Calculations on B-type lutetium oxide(100) surface (film 11.2 angstroms in thickness) with HSE yield a mean distance to the nearest neighbour of 2.176 Å, a distance between the film's outermost nuclei of 10.23 Å and a shortest distance between two atoms of 2.123 Å. With r²SCAN, we obtain for KCrHfS₄ in Pm, monoclinic a mean Bader charge (K) of 0.84 e, a mean Bader charge (Cr) of 1.42 e, a mean Bader charge (Hf) of 2.27 e and a mean Bader charge (S) of -1.13 e. With r2SCAN+rVV10, we obtain for AgBi4Te7 in P-3m1 a unscreened plasma energy of free electrons of 1.72 eV, a least unscreened plasma energy over polarisations of 1.16 eV, a lowest plasmon of 16.34 eV, a sunlight absorbed by an opaque piece of 43 %, a daylight through a 10 nm film of 9 % and a width of hyperbolic range of 0.00 eV. With r2SCAN+rVV10, we obtain for C₁₀H₁₀BrF₆N₂P in P2₁/c, monoclinic a field gradient Vzz (Br) of 125 ×10²¹ V/m², a field gradient's asymmetry (Br) of 0.02, a quadrupole coupling size (Br) of 935 MHz and a highest NQR line (Br) of 468 MHz. Calculations on a film of Ta₂Ni(211) on Ta₂O₅(110) with r2SCAN+rVV10 (remark: this method failed a lab check: work of separation) yield a work of separation of 2.73 J/m². With HSE06 + SOC, we obtain for p-type transport in Ge₂TeSe in Pm, monoclinic a Seebeck coefficient at 900 K (doping 1e+18 per cm³) of 67 μV/K, a Seebeck coefficient at 900 K (doping 1e+19 per cm³) of 155 μV/K, a Seebeck coefficient at 900 K (doping 1e+20 per cm³) of 211 μV/K and a Seebeck coefficient at 900 K (doping 1e+21 per cm³) of 94 μV/K. With GGA-PBEsol, we obtain for TaW₂MoN₄ in Amm2, orthorhombic a lowest optical phonon at the zone centre (negative if imaginary) of 96.35 cm⁻¹, an electron-phonon coupling constant λ of 1.094 and an electrons' mean free path at 300 K of 2.877 nm. Calculations on Ca₄Ga₂Ge₅ in P2/m, monoclinic with r²SCAN yield a volume of 23 Å³/atom. Calculations on KCuNpCl6 in P-31c with r2SCAN+U+rVV10 yield a band centre from the valence band top (filled shells, Np 5f) of -1.37 eV, an electrons per atom (filled shells, Cl 3p) of 5.4 and a band centre from the valence band top (filled shells, Cl 3p) of -3.11 eV. With r²SCAN, we obtain for CdSe₂O₅ in C2/c, monoclinic a computed band gap of 3.6 eV. With r²SCAN, we obtain for cesium hexafluoroantimonate (CsSbF₆) in R-3, rhombohedral a rms displacement at 298 K (Cs, c) of 0.203 Å, a rms displacement at 298 K (Cs, perpendicular to c) of 0.161 Å, a rms displacement at 298 K (Sb, c) of 0.194 Å, a rms displacement at 298 K (Sb, perpendicular to c) of 0.136 Å, a rms displacement at 298 K (F, c) of 0.242 Å and a rms displacement at 298 K (F, perpendicular to c) of 0.190 Å. With r²SCAN, we obtain for B2 PdBe in Pm-3m, cubic a reflectance (450 nm) of 45 %, a reflectance (550 nm) of 52 %, a reflectance (633 nm) of 61 % and a reflectance (650 nm) of 63 %. With r²SCAN, we obtain for Al4Ti3SnTa2Nb2O24 in Pm a volume of 10 Å³/atom. Calculations on Ti₂W₇ in P-3m1, trigonal with GGA-PBEsol yield a volume of 16 Å³/atom. Calculations on AuSn₄Te₅ in I4/mmm, tetragonal with r2SCAN+rVV10 (remark: metallic, and in good metals electrons carry most of the heat) yield a bulk over shear modulus of 2.15, a longitudinal sound speed of 3.37 km/s, a transverse sound speed of 1.81 km/s, a mean sound speed of 2.02 km/s, a Debye temperature of 194 K and a minimum lattice thermal conductivity of 0.41 W/(m K). Calculations on Zr_{Ti} in Pb₃ZrTi₂O₉ in Pmm2, orthorhombic (at the chemical potential limit most favorable to the defect) with r2SCAN with HSE06 band edges yield a formation energy with Fermi level at valence band top (charge +2) of 0.82 eV and a formation energy with Fermi level at valence band top (charge 0) of 0.15 eV. Calculations on Rh3F4 in Pm-3n with r²SCAN (remark: the magnetic order is undecided) yield a net magnetic moment of 0.0 μB/atom. With r2SCAN+rVV10 with HSE06 band edges, we obtain for N on Se's site in Zn3In2Se6 in R3 (site 3a at 0 0 0.3, in the growth that favours it most) (remark: further charges may be stable) a formation energy with Fermi level at valence band top (charge +1) of 4.02 eV, a formation energy with Fermi level at valence band top (charge 0) of 3.07 eV and a formation energy with Fermi level at valence band top (charge -1) of 3.48 eV. Calculations on BaMo₂O₅(SeO₃)₂ in Cmc2₁, orthorhombic (evaluated at temperature T = 300 K) with r²SCAN yield a cubic forces at classical thermal displacements percent of harmonic of 15. Calculations on Sb_{Ge} in Be₂Ge₂AsP₃ in C2, monoclinic with HSE yield a transition level above valence band (+1/0) of 1.44 eV and a transition level below conduction band (+1/0) of 0.04 eV. With EAM (force field), we obtain for Cu2PtAl3 in P4/mmm (remark: doubtful: it relaxed to a cell whose proportions differ from the given one's by over 8%) a lowest optical phonon at the zone centre (negative if imaginary) of 82.01 cm⁻¹. With r²SCAN, we obtain for TaCoRuIr in Pmmm, orthorhombic an electrons per atom (filled shells, Ir 5d) of 7.9 and a band centre from the Fermi level (filled shells, Ir 5d) of -3.47 eV. Calculations on HgMn2SnCl8 in P2/m with r2SCAN+U+rVV10 yield a formation energy of -1.2 eV/atom. With r2SCAN+rVV10, we obtain for Hg3As2Br2 in P-1 a nearest neighbours (As–As) of 2.46 Å, a nearest neighbours (Hg–As) of 2.50 Å and a nearest neighbours (Hg–Br) of 2.59 Å. With r²SCAN, we obtain for La₅MgS₈ in I-4, tetragonal a field gradient Vzz (Mg) of 2.15 ×10²¹ V/m², a field gradient's asymmetry (Mg) of 0.00, a quadrupole coupling size (Mg) of 10.3 MHz and a highest NQR line (Mg) of 3.10 MHz. With r²SCAN, we obtain for Sr₂MgCu₂ in Immm, orthorhombic a resistivity times mean free path along worst axis of 26.6 ×10⁻¹⁶ Ω m² and a spin polarisation of current of -5 %. With r²SCAN, we obtain for Ca₂AlTaO₆ in C2/m, monoclinic a formation energy of -3.4 eV/atom. Calculations on farringtonite-type MgCo₂(PO₄)₂(010) surface (outermost layer a half-occupied layer of Mg, subsurface O) with r2SCAN+U yield a computed gap at face of 3.25 eV. Calculations on interstitial Pt in Li2PtH6 in Fm-3m with DD-RSH-CAM (remark: further charges may be stable) yield a transition level above valence band (+1/0) of 3.17 eV, a transition level below conduction band (+1/0) of 1.74 eV, a transition level above valence band (0/-1) of 4.49 eV, a transition level below conduction band (0/-1) of 0.42 eV, a transition level above valence band (-1/-2) of 4.51 eV and a transition level below conduction band (-1/-2) of 0.40 eV. Calculations on amorphous Nb58Si42 oxide with r2SCAN+rVV10 (remark: a learned potential made the glass) yield a density of 3.370 g/cm³, a Young's modulus of 59.618 GPa, a mean coordination of the cations of 4.806, a mean bond length of 1.827 Å and a formation energy of -2.868 eV/atom. With r²SCAN, we obtain for La₂ZrO₅(210) surface in Pnma, orthorhombic a surface energy of 0.8 J/m2. Calculations on Ca3Cu2O5 in Immm with r2SCAN+U yield a density of 4.48 g/cm³ and an energy above competing phases of 6 meV/atom.